Calculated properties

We ran r2SCAN on BaBr₂·2H₂O (I4mm, No. 107) and found that its volume of the unit cell (Z = 2) is 318.8 Å³.
We ran HSEsol on MgCdS₂ (P4/mmm, No. 123) and found that its volume of the unit cell is 74.37 Å³ and its number of formula units Z is 1.
When VIrCo (P6₃/mmc, No. 194) is calculated with SevenNet-0 (machine-learned potential), the volume of the unit cell (6 atoms) is 75.23 Å³.
When D022 TaPd₃ is calculated with r2SCAN, the volume of the unit cell is 121.4 Å³, the number of formula units Z is 2 and the volume per atom is 15.18 Å³.
When Na₂Li₂AgCl₅ (Immm, No. 71) is calculated with r2SCAN, the volume of the unit cell is 397.0 Å³, the number of formula units Z is 2 and the volume per atom is 19.85 Å³.
When In₆P₂AsSb₃ (P3m1, No. 156) is calculated with SevenNet-l3i5 (machine-learned potential), the volume of the unit cell is 383.2 Å³ and the number of atoms in the cell is 12.
We ran PET-OMat-S (machine-learned potential) on SiC (Imm2) and found that its volume of the unit cell (20 atoms) is 221.0 Å³ and its volume per atom is 11.05 Å³.
We ran r²SCAN+rVV10 on Al₂HfSe₅ (P3m1, No. 156) and found that its volume of the unit cell (Z = 1) is 191.3 Å³ and its volume per atom is 23.91 Å³.
We ran r2SCAN on β-Si₃N₄ and found that its volume of the unit cell (14 atoms) is 145.6 Å³ and its volume per atom is 10.40 Å³.
When Nd₃FeGaSe₇ (P6₃, No. 173) is calculated with r2SCAN, the volume of the unit cell is 599.3 Å³ and the number of atoms in the cell is 24.
We ran PBEsol on CaMgZn₂Al₂ (P3̄m1, No. 164) and found that its volume of the unit cell (6 atoms) is 116.3 Å³.
When Sc₂GeN (P6₃/mmc, No. 194) is calculated with r2SCAN, the volume of the unit cell is 122.7 Å³, the number of formula units Z is 2 and the volume per atom is 15.34 Å³.
We ran HSE06 on Sc₂NiSb (Amm2, No. 38) and found that its volume of the unit cell is 160.3 Å³ and its number of atoms in the cell is 8.
We ran r2SCAN on MoFe3Au3ZnSn (Immm) and found that its volume of the unit cell (72 atoms) is 1153 Å³.
When H2HfWO6 (R-3) is calculated with PET-OMAD-S (machine-learned potential), the volume of the unit cell (hexagonal axes, Z = 3) is 268.5 Å³.
When CuAu-ordered Ga2AsSb (P-4m2) is calculated with PET-OMAD-S (machine-learned potential), the volume of the unit cell is 102.1 Å³ and the number of formula units Z is 1.
We ran r²SCAN+U on Ca₂Ni₃O₈ (C2/m, No. 12) and found that its volume of the unit cell is 287.0 Å³, its number of formula units Z is 2 and its volume per atom is 11.04 Å³.
When PbGeTeSe (R3m) is calculated with r²SCAN+rVV10, the volume of the unit cell (hexagonal axes) is 678.7 Å³ and the number of atoms in the cell is 24.
We ran r2SCAN on RuBe₂ (P6₃/mmc, No. 194) and found that its volume of the unit cell (Z = 4) is 113.5 Å³ and its volume per atom is 9.460 Å³.
We ran r²SCAN+rVV10 on BaLa₂ZnO₅ (I4/mcm, No. 140) and found that its volume of the unit cell is 545.8 Å³ and its number of formula units Z is 4.
We ran SevenNet-0+D3(BJ) (machine-learned potential) on LaAlO₃ (P3m1, No. 156) and found that its volume of the unit cell (Z = 1) is 64.43 Å³.
We ran PET-OMat-S (machine-learned potential) on NaBC (P63/mmc) and found that its volume of the unit cell is 57.84 Å³ and its number of atoms in the cell is 6.
We ran r²SCAN+rVV10 on HgSc2F6 (Fd-3m) and found that its volume of the unit cell (Z = 8) is 1274 Å³ and its volume per atom is 17.70 Å³.
We ran r2SCAN on Mg₃Cd₃Zn₂O₈ (P4mm, No. 99) and found that its volume of the unit cell is 176.4 Å³ and its number of formula units Z is 1.
When PdNi2AgIn6 (Pm) is calculated with SevenNet-0 (machine-learned potential), the volume of the unit cell is 200.1 Å³ and the number of atoms in the cell is 10.
We ran r2SCAN on SrLa₂S₂F₄ (I4/mmm, No. 139) and found that its volume of the unit cell is 325.8 Å³, its number of atoms in the cell is 18 and its volume per atom is 18.10 Å³.
We ran r2SCAN on Nb₄CoGa (P4/nbm, No. 125) and found that its volume of the unit cell (Z = 2) is 196.4 Å³.
When RbOs₂O₆ (Fd3̄m, No. 227) is calculated with RPBE, the volume of the unit cell is 1087 Å³ and the number of atoms in the cell is 72.
When RuCoCu₂Al₆ (P3m1, No. 156) is calculated with MACE-MPA-0 (machine-learned potential), the volume of the unit cell (Z = 1) is 147.6 Å³.
We ran r2SCAN on RbSiHF₆ (P1, No. 1) and found that its volume of the unit cell (9 atoms) is 120.7 Å³ and its volume per atom is 13.41 Å³.
When NbV₃Si₄ (Pmmm, No. 47) is calculated with r2SCAN, the volume of the unit cell is 107.9 Å³ and the number of formula units Z is 1.
We ran r²SCAN+rVV10 on Ba₂CaPd₃O₆ (Fmmm, No. 69) and found that its volume of the unit cell (Z = 8) is 1485 Å³.